We ran r2SCAN on CaThSb2 in R-3m and found that its unit cell volume (hexagonal axes, 12 atoms) is 397.2 Å³ and its volume per atom is 33.10 Å³.